Simulation summary

According to HSE06 hybrid DFT, the (01-12) surface plane of F6MnSr (R-3m) (terminated by F over 2 F, from the bulk band edges) has a surface EA of 5.36 eV.